When CSi₇ [R3, No. 146] is calculated with PET-MAD-S 1.6 (machine-learned potential), the unit cell volume (hexagonal axes) is 380.1 Å³ and the number of formula units Z is 3.
We ran SevenNet-l3i5 (machine-learned potential) on V4TiCN4 [P3m1] and found that its unit cell volume (10 atoms) is 89.46 Å³ and its volume per atom is 8.946 Å³.
We ran PET-MAD-S 1.6 (machine-learned potential) on V₂Pd₂C [R3̄m, No. 166] and found that its unit cell volume (hexagonal axes) is 185.8 Å³ and its number of formula units Z is 3.
We ran r²SCAN on Zn₃Ga₂N₄ [P6₃mc, No. 186] and found that its unit cell volume (Z = 2) is 207.7 Å³.
We ran r2SCAN+rVV10 on SrRhGe [P4/nmm, No. 129] and found that its unit cell volume is 147.5 Å³ and its number of formula units Z is 2.
We ran vdW-DF-cx on AgMg2GaO4 [I-42m] and found that its unit cell volume is 207.7 Å³, its number of atoms in the cell is 16 and its volume per atom is 12.98 Å³.
We ran HSE06 on MgHfZn₂ [Fm3̄m, No. 225] and found that its unit cell volume is 280.5 Å³ and its number of formula units Z is 4.
When TiSnTaS6 [P3m1] is calculated with BEEF-vdW (remark: doubtful: it relaxed to a cell whose proportions differ from the given one's by over 8%), the unit cell volume is 202.8 Å³ and the number of formula units Z is 1.